Simulation summary

At the r2SCAN level, orthorhombic Al1 Pd5 Sc2 (No. 55) shows a N(E$_F$) of 0.69 per eV per atom.